{"compound": "tetragonal FePt₄", "space_group": "I4/m", "method": "HSE06", "remark": "doubtful: it includes the strain energy of another functional's geometry", "enthalpy of formation [eV per atom]": -0.3}
{"compound": "BaNi4As2", "space_group": "Cmmm", "method": "r2SCAN", "reflectance (λ = 450 nm) [%]": 47, "reflectance (λ = 550 nm) [%]": 54, "reflectance (λ = 633 nm) [%]": 55, "reflectance (λ = 650 nm) [%]": 55}
{"compound": "Fe6Ga5", "space_group": "C2/m", "method": "r2SCAN", "44 component of the elastic stiffness tensor in Voigt notation [GPa]": 76.3, "55 component of the elastic stiffness tensor in Voigt notation [GPa]": 65.2, "66 component of the elastic stiffness tensor in Voigt notation [GPa]": 66.7, "15 component of the elastic stiffness tensor in Voigt notation [GPa]": 7.7, "25 component of the elastic stiffness tensor in Voigt notation [GPa]": 2.1, "35 component of the elastic stiffness tensor in Voigt notation [GPa]": -8.8}
{"compound": "rhombohedral Hf₂V₃Co", "space_group": "R3̄m", "method": "r2SCAN", "modulus of elasticity in shear [GPa]": 68.6, "E [GPa]": 182, "Poisson's ratio ν": 0.33, "crystallographic density Dx [g/cc]": 10.2, "K [GPa]": 174, "universal anisotropy factor AU": 0.28}
{"compound": "Ta2NbPt3", "space_group": "Pmma", "method": "r2SCAN", "reflectance (λ = 450 nm) [%]": 55, "reflectance (λ = 550 nm) [%]": 62, "reflectance (λ = 633 nm) [%]": 63, "reflectance (λ = 650 nm) [%]": 62}
{"compound": "monoclinic B₄PAs₂Sb", "space_group": "Cm", "system": "(010) facet, 6.8 Å slab", "method": "HSE06", "calculated Eg (direct) [eV]": 1.593}
{"compound": "monoclinic YCuGe₂", "space_group": "P2₁/m", "method": "r2SCAN", "11 component of the elastic stiffness tensor in Voigt notation [GPa]": 135, "12 component of the elastic stiffness tensor in Voigt notation [GPa]": 54.8, "13 component of the elastic stiffness tensor in Voigt notation [GPa]": 62.1, "22 component of the elastic stiffness tensor in Voigt notation [GPa]": 171, "23 component of the elastic stiffness tensor in Voigt notation [GPa]": 75.2, "33 component of the elastic stiffness tensor in Voigt notation [GPa]": 161}
{"compound": "orthorhombic K₄AgBiSe", "space_group": "Imma", "method": "r²SCAN+rVV10", "calculated minimum direct band gap [eV]": 1.37}
{"compound": "tetragonal In₂GaAs₃", "space_group": "I4̄m2", "system": "temperature: 300 K", "method": "r²SCAN+rVV10", "phonon frequency below which 50% of the heat is carried [cm⁻¹]": 38, "phonon frequency below which 90% of the heat is carried [cm⁻¹]": 97}
{"compound": "trigonal Ta₂W₂SSe₇", "space_group": "P3m1", "system": "neutral sulfur interstitial (Sᵢ), 36-site supercell", "method": "vdW-DF-C09", "DOS within ~0.4 eV of EF [states/eV per atom]": 0.372}
{"compound": "rhombohedral ZrTa₂C₂", "space_group": "R3̄m", "system": "(011̄5) facet", "method": "r2SCAN", "work function [eV]": 4.1}
{"compound": "černýite (Cu₂CdSnS₄)", "system": "external pressure of 1.5 GPa", "method": "LDA", "min. optical phonon freq. at Γ (imag. as negative) [cm⁻¹]": 57.44}
{"compound": "orthorhombic AlSbAs₂", "space_group": "Pnma", "method": "r²SCAN+rVV10", "modulus of elasticity in shear [GPa]": 34, "E [GPa]": 81}
{"compound": "orthorhombic BaSc₂Te₄", "space_group": "Pnma", "method": "r2SCAN", "r2SCAN gap without SOC [eV]": 0.68}
{"compound": "orthorhombic MnFe₂Ge₂", "space_group": "Pmma", "method": "r2SCAN", "crystallographic density Dx [g/cc]": 7.36, "formation energy ΔEcp relative to the most competing phases [meV atom⁻¹]": 65, "cohesive energy [eV per atom]": 4.11, "DOS at the Fermi level [per eV per atom]": 0.45}
{"compound": "orthorhombic BiZrO₄", "space_group": "Cmmm", "method": "r2SCAN", "cell volume per atom [A^3/atom]": 14}
{"compound": "alpha-Eu₂GeS₄", "method": "r2SCAN", "electron effective mass [m₀]": 0.83}
{"compound": "hexagonal LiLa₃SnS₇", "space_group": "P6₃", "method": "r2SCAN", "E_above_hull [meV atom⁻¹]": 0.0, "cohesive energy [eV per atom]": 5.03, "crystallographic density Dx [g/cc]": 4.51, "formation enthalpy with spin-orbit coupling [eV per atom]": -1.925, "lab value": "density = 4.631 g/cm³ (hexagonal, calculated from X-ray cell)"}
{"compound": "rock-salt ZnO", "space_group": "Fm3̄m", "system": "negative charge carriers (e⁻)", "method": "HSE06 + SOC", "Seebeck coefficient (1e+18 cm⁻³ doping, 600 K) [μV/K]": -395, "Seebeck coefficient (1e+19 cm⁻³ doping, 600 K) [μV/K]": -205, "Seebeck coefficient (1e+20 cm⁻³ doping, 600 K) [μV/K]": -65}
{"compound": "Ca2Cl3F", "space_group": "C2/m", "method": "HSE06", "calculated minimum direct band gap [eV]": 6.48}
{"compound": "Nb₃Sn(111) deposited on Ca(111)", "method": "r²SCAN+rVV10", "separation work [J m-2]": 1.98, "minimum distance across the interface d_min [angstrom]": 3.00, "Φ(film) − Φ(substrate) [eV]": 1.08}
{"compound": "rhombohedral Li₂MgMnBr₆", "space_group": "R3", "method": "r²SCAN+U", "Vzz(Mg) [×10²¹ V/m²]": 0.015, "ηQ(Mg)": 0.00, "Mg NQCC (absolute value) [MHz]": 0.071, "Mg NQR frequency ν_NQR (highest line) [MHz]": 0.021, "Vzz(Mn) [×10²¹ V/m²]": 0.01, "ηQ(Mn)": 0.00}
{"compound": "orthorhombic Nb₈Ir", "space_group": "Fmmm", "method": "r2SCAN", "ratio of absorption cross-section to particle volume for a small sphere suspended in water at wavelengths of 400 to 700 nm [μm²/μm³]": 11, "ratio of absorption cross-section to particle volume for a small sphere suspended in water at wavelengths of 700 to 1350 nm [μm²/μm³]": 3.4}
{"compound": "monoclinic Ba₂MgGa₂P₄", "space_group": "C2/m", "method": "HSE06", "calculated band-gap energy [eV]": 0.9}